First-principles data

According to r2SCAN, LaCuOSe (space group P4/nmm) has a band center of the strongest IR absorption of 301 cm⁻¹, an absolute infrared intensity of the most intense band of 1409 km/mol, a sum of infrared (IR) band intensities of 2682 km/mol and a largest ω$_{LO}$ among the polar modes of 541 cm⁻¹.